Simulation summary

With r2SCAN+rVV10 with HSE06 band edges, we obtain for Li vacancy in Li2Ba2SbAs [P-6m2] (site 1a at 0 0 0, in the growth that favours it most) (remark: further charges may be stable) a formation energy in the 0 charge state with the Fermi level at the valence band maximum of 0.59 eV and a formation energy in the -1 charge state with the Fermi level at the valence band maximum of 0.63 eV. With r2SCAN, we obtain for KLiTiF6 [P312] a theoretical density of 2.60 g/cm3, a signed distance to the hull of all other phases (positive above) of 8 meV per atom and an E_coh of 4.89 eV atom⁻¹.